## orthorhombic Gd₇Ni₂Te₂ (Imm2)
r²SCAN results
remark: the magnetic order is undecided
net moment: 4.99 μB/atom